compound	symmetry	functional	spin moment of Nb [μB]	spin moment of Mn [μB]
Mn₂Nb	P6₃/mmc	r2SCAN+D3	0.00	2.89